r²SCAN predicts that AIS in Pna21 (evaluated at temperature T = 300 K) has a lattice thermal conductivity of 0.91 W/m·K, an isotopically pure κ_ph of 0.92 W/m·K, a lattice thermal conductivity at a crystallite size of 100 nm of 0.66 W/m·K, a lattice thermal diffusivity of 0.59 mm²/s, a volumetric specific heat at constant volume of 1.56 MJ/(m³ K) and an anharmonic phonon linewidth as a percentage of phonon frequency (weighted by heat capacity) of 2.9.
r2SCAN+U gives CaCoSi2O6 pyroxene (evaluated at temperature T = 300 K) a lattice thermal conductivity of 6.9 W/m·K, an isotopically pure κ_ph of 7.0 W/m·K, a lattice thermal conductivity at a crystallite size of 100 nm of 5.1 W/m·K, a lattice thermal diffusivity of 2.7 mm²/s, a volumetric specific heat at constant volume of 2.53 MJ/(m³ K) and an anharmonic phonon linewidth as a percentage of phonon frequency (weighted by heat capacity) of 1.5.